Simulation summary

Y3MoO6 (R-3) by r²SCAN+U → 1D u_rms(Y) at 298 K 0.064 Å, 1D u_rms(Mo) at 298 K 0.059 Å, 1D u_rms(O) at 298 K 0.077 Å
xenotime YPO4 (I41/amd) by r2SCAN → 1D u_rms(Y) at 298 K 0.062 Å, 1D u_rms(P) at 298 K 0.060 Å, 1D u_rms(O) at 298 K 0.082 Å
SrRb2P2O6 (C2/m, monoclinic) by r2SCAN → 1D u_rms(Rb) at 298 K 0.131 Å, 1D u_rms(Sr) at 298 K 0.084 Å, 1D u_rms(P) at 298 K 0.083 Å, 1D u_rms(O) at 298 K 0.122 Å